First-principles data

Crystal & Symmetry & Theory & CIELAB lightness L* & a* (CIELAB colour) & b* coordinate in CIELAB colour space & C* (CIELAB color) \\
\hline
YPdGe$_2$ & Immm & r²SCAN & 77 & 2 & 2 & 3 \\
La2Pt3InAl4 & P-4m2 & r²SCAN & 76 & 2 & 1 & 2 \\
Mg3PdCu2 & P-3m1 & r²SCAN & 88 & -1 & 1 & 1 \\
La$_2$Pt$_4$Sn$_3$Sb & P$\bar{4}$m2 & r²SCAN & 76 & 1 & 11 & 11 \\
BaMg$_6$Si$_2$ & P4/mmm & r²SCAN & 84 & -1 & -2 & 2 \\
La2RhSn4 & Amm2 & r²SCAN & 74 & 3 & 2 & 3 \\
Zr$_3$Cu$_2$ & P4/mmm & r²SCAN & 78 & 1 & 6 & 6 \\
HfTi$_4$Ru$_5$ & P4/mmm & r²SCAN & 81 & 1 & -3 & 3 \\